Simulation summary

Within PET-OMat-S (machine-learned potential), Ca2 H1 P1 in No. 129 is found to have a cell volume of 152.9 Å³, a number of atoms in the cell of 8 and a volume per atom of 19.11 Å³.

Within TM, NbTi2Ru in P4/mmm is found to have a cell volume (Z = 1) of 63.32 Å³ and a volume per atom of 15.83 Å³.

Mo4Al in I4/m was studied in EAM (force field), where its cell volume equals 159.9 Å³ and its number of formula units Z equals 2.

ordered InSb₀.₇₅As₀.₂₅ in No. 156 was studied in PBE, where its cell volume equals 278.1 Å³ and its number of atoms in the cell equals 8.

Within r2SCAN+rVV10, TlBiSnCl6 in P42nm is found to have a cell volume (Z = 2) of 596.2 Å³.

Within r2SCAN, Al3 Ir1 in No. 63 is found to have a cell volume of 244.3 Å³ and a number of atoms in the cell of 16.

Hg3 Mg3 S5 Se1 in No. 156 was studied in PBEsol, where its cell volume (Z = 1) equals 234.2 Å³.

SnPbGe2 in Pmm2 was studied in PBEsol, where its cell volume equals 120.1 Å³ and its number of atoms in the cell equals 4.

Within PBEsol, Cu6 Si1 in No. 166 is found to have a cell volume (hexagonal axes) of 241.0 Å³ and a number of formula units Z of 3.

Ge1 Si2 in No. 119 was studied in PET-MAD-S 1.6 (machine-learned potential), where its cell volume (Z = 4) equals 251.6 Å³ and its volume per atom equals 20.97 Å³.

Al5Sb3As2 in I-4m2 was studied in LAK, where its cell volume equals 554.9 Å³ and its number of atoms in the cell equals 20.

Ce1 Ni1 Si1 in No. 109 was studied in HISS, where its cell volume equals 215.6 Å³ and its number of atoms in the cell equals 12.